First-principles data

ullmannite-type PdSbS in P2_13, #198 was studied in r2SCAN+rVV10, where its modulus of rigidity equals 38 GPa and its Young's modulus equals 102 GPa. B8P4Br6 in P-1 was studied in r2SCAN+rVV10 shifted to the HSE06 gap, where its static refractive index n(0) equals 2.01, its high-frequency dielectric constant equals 4.06, its 589 nm refractive index equals 2.08, its birefringence Δn at long wavelengths equals 0.061, its birefringence at 589 nm equals 0.068 and its Abbe's number equals 21. Ca2Mg2AlON3 in P3m1, #156 (temperature: 300, grain: 20) was studied in Boltzmann equation in PET-MAD, on a structure that the potential relaxed and DFT didn't, where its relative coherence contribution to the lattice thermal conductivity at room temperature (BTE, machine-learned potential) equals 2.40 %, its relative contribution of four-phonon processes to the scattering of heat-carrying modes at room temperature, from the Boltzmann transport equation with a machine-learned potential equals 5.5 %, its Λ at κ_cum/κL = 0.5 (MLP-based phonon BTE, 300 K) equals 23.3 nm, its lattice contribution to the a-axis thermal conductivity at room temperature (MLFF + BTE) equals 15.53 W/(m·K), its lattice thermal conductivity κb at room temperature from BTE calculations with an ML potential equals 15.53 W/(m·K) and its κph ∥ c (300 K, BTE, ML potential) equals 7.42 W/(m·K). Within r2SCAN+rVV10, Fr2TlAuCl6 in Fm-3m, #225 is found to have a mean atoms-in-molecules (AIM) basin volume for Fr of 40.8 Å^3, a mean atoms-in-molecules (AIM) basin volume for Tl of 20.1 Å^3, a mean atoms-in-molecules (AIM) basin volume for Au of 19.0 Å^3 and a mean atoms-in-molecules (AIM) basin volume for Cl of 29.2 Å^3. Within PET-OMat-S (machine-learned potential), Fe2PdAlC in P4/mmm, #123 is found to have a shear modulus (VRH average) of 68.95 GPa, an E_Hill of 181.9 GPa, a c11 of 337.6 GPa, a c12 of 130.5 GPa, a c13 of 67.64 GPa and a c33 of 311.4 GPa. Within r2SCAN+rVV10, hafnium diselenide in R-3m, #166 (600 K) is found to have a lattice thermal conductivity of 4.1 W/(m·K), a κ_lat without phonon-isotope scattering of 4.1 W/(m·K), a lattice thermal conductivity including grain-boundary scattering (100 nm grains) of 2.6 W/(m·K), a thermal diffusivity of the lattice of 2.6 mm²/s, a constant-volume heat capacity of 1.58 MJ/(m³ K) and a heat-capacity-weighted anharmonic phonon linewidth as a percentage of frequency of 6.1. Within rSCAN, MgHg3S4 in P-43m, #215 is found to have a heat of formation of -0.56 eV/atom. Within r2SCAN meta-GGA, the (01-15) surface plane of Ca2InTaO6 in R3, #146 is found to have a surface energy per unit area of 1.45 J/m². Within r2SCAN meta-GGA, SrBi2O6 in P-31m is found to have a strongest infrared line wavenumber of 440 cm^-1, an intensity of the strongest IR band of 3025 km/mol, a sum of IR intensities of 5337 km/mol and a highest polar LO phonon frequency of 583 cm^-1. Within r2SCAN meta-GGA, Ru3O4 in Pmn21 is found to have a volume of 11.0 Å^3/atom. lithium zinc germanate in Pmn2_1, #31 was studied in r2SCAN meta-GGA, where its modulus of rigidity equals 46.4 GPa, its Young's modulus equals 120 GPa, its Poisson's coefficient ν equals 0.29, its density equals 4.19 g cm⁻³, its bulk modulus (K) equals 93.9 GPa and its universal elastic anisotropy index equals 0.21. Within r2SCAN+U, Ba2Ta3WO12 in R-3m, #166 is found to have a zz component of the Ba electric-field-gradient tensor in its principal axis system of -1.75 ×10²¹ V/m², a barium electric field gradient (EFG) asymmetry parameter of 0.00, a size of the Ba NMR quadrupolar coupling CQ of 9.99 MHz, a highest pure quadrupole resonance frequency of barium of 4.99 MHz, a zz component of the Ta electric-field-gradient tensor in its principal axis system of -12.2 ×10²¹ V/m² and a tantalum electric field gradient (EFG) asymmetry parameter of 0.09. Within r2SCAN+rVV10 with HSE06 band edges, Fm-3m GeTe(100) on Pnnm In4Se3(010) is found to have a hole barrier from the film into the substrate of 0.58 eV and an electron barrier from the substrate into the film of 0.24 eV. Within r2SCAN+rVV10, the (100) surface plane of Cd3SeS2 in Fdd2, #43 (Cd3SeS2-terminated, with Cd3SeS2 beneath, from the bulk band edges) is found to have a surface ionization potential of 6.19 eV. Within r2SCAN meta-GGA, Sr5Zr3F22 in P2_12_12, #18 is found to have a stiffness matrix element C11 of 152 GPa, a stiffness matrix element C12 of 55.5 GPa, a stiffness matrix element C13 of 60.5 GPa, a stiffness matrix element C22 of 117 GPa, a stiffness matrix element C23 of 61.7 GPa and a stiffness matrix element C33 of 93.9 GPa. P-type carriers in Ba2WO5 in Pnma, #62 was studied in HSE06 + spin-orbit coupling (remark: The holes are so heavy that they may hop rather than move in bands, which the calculation assumes), where its thermoelectric power at 900 K and a carrier density of 1e+18 cm⁻³ equals 843 μV K⁻¹, its thermoelectric power at 900 K and a carrier density of 1e+19 cm⁻³ equals 645 μV K⁻¹, its thermoelectric power at 900 K and a carrier density of 1e+20 cm⁻³ equals 447 μV K⁻¹ and its thermoelectric power at 900 K and a carrier density of 1e+21 cm⁻³ equals 248 μV K⁻¹. Within GGA-PBEsol, W3Pt in Pm-3n is found to have a volume of 15.5 Å^3/atom. Pu2Cl2F3 in C2/m, #12 was studied in HSE06 hybrid DFT, where its calculated electronic band gap equals 1.63 eV. Fm-3m NiO(100) on Fm-3m PbS(100) was studied in r2SCAN+rVV10 with HSE06 band edges, where its hole barrier from the film into the substrate equals -0.93 eV. CuMgRhO4 in Imma was studied in r2SCAN+U, where its spin polarisation at the Fermi level equals 100 %. La2RhAl7 in P-4m2, #115 was studied in r2SCAN meta-GGA, where its Drude plasma frequency equals 2.77 eV, its vF,rms equals 4.25 ×10⁵ m/s, its interconnect figure of merit ρλ equals 29.1 ×10⁻¹⁶ Ω m², its lowest free-carrier plasma energy equals 1.99 eV, its largest principal value of ωp equals 3.09 eV and its figure of merit ρλ along the optimal transport axis equals 23.6 ×10⁻¹⁶ Ω m². Within MACE-MPA-0 (machine-learned potential), copper(I) tetracyanoborate in P-43m, #215 (under uniaxial strain of -1.5% in the [001] direction) (remark: without LO-TO splitting) is found to have a highest-frequency Γ mode without LO–TO splitting of 2289 cm^-1. Within GW (G₀W₀@HSE06), ScBiO4 in Cmmm, #65 ((010) plane strained biaxially by +1%) is found to have a calculated lowest direct band-gap energy E_dir of 2.176 eV and a median energy of optical transitions of 8.473 eV. An iodine-site vacancy in vacancy-ordered double perovskite cesium tellurium iodide (host decomposition products as atomic reservoirs) was studied in r2SCAN+rVV10 with HSE06 band edges, where its midgap formation energy equals 0.74 eV. tricalcium silicate in P6_3mc, #186 (300 K) was studied in r2SCAN meta-GGA, where its median mean free path (MFP) of heat-conducting phonons equals 17 nm, its thermal-conductivity-weighted median phonon group velocity equals 3.7 km s⁻¹ and its median lifetime of the phonons responsible for heat conduction equals 4.2 ps. Within HSE06 hybrid DFT, SrHg3Ti4O12 in P6_3/mcm, #193 is found to have a calculated smallest direct gap of 3.06 eV. CsNdTe2 in R-3m, #166 was studied in r2SCAN+rVV10, where its effective mass of holes in the a–b plane equals 0.40 m₀ and its c-axis hole effective mass equals 2.4 m₀. A zinc-site vacancy in Ba2ZnSi2O7 in C2/c, #15 was studied in r2SCAN with HSE06 band edges, where its emission bandwidth at room temperature for electron capture by a center of charge -1 equals 0.76 eV. MnNiCu in I4mm, #107 was studied in MACE-MPA-0 (machine-learned potential) (remark: doubtful: the cell is unstable against strain in DFT), where its shear modulus (VRH average) equals 37.55 GPa, its E_Hill equals 104.0 GPa, its c11 equals 156.8 GPa, its c12 equals 156.4 GPa, its c13 equals 125.4 GPa and its c33 equals 236.4 GPa. Within GGA-PBEsol, Si7C in P-4m2, #115 (+1% biaxial (001) strain at constant perpendicular cell length) is found to have an average DOS within approximately ±0.2 eV of the Fermi level of 0.054 states/eV per atom, a strain energy of 2.553 meV per atom and a mean in-plane stress (negative in compression) of 2.385 GPa. Within r2SCAN+rVV10, RbYCu2Sb2 in P-3m1, #164 is found to have a zz component of the Cu electric-field-gradient tensor in its principal axis system of 5.90 ×10²¹ V/m², a copper electric field gradient (EFG) asymmetry parameter of 0.00, a size of the Cu NMR quadrupolar coupling CQ of 31.4 MHz, a highest pure quadrupole resonance frequency of copper of 15.7 MHz, a zz component of the Sb electric-field-gradient tensor in its principal axis system of -8.47 ×10²¹ V/m² and an antimony electric field gradient (EFG) asymmetry parameter of 0.00. LiAgVF6 in P312, #149 (constrained to the NaLiVF6 lattice) was studied in HSE06 hybrid DFT, where its maximum spin magnetic moment on a single atom equals 0.994 μB.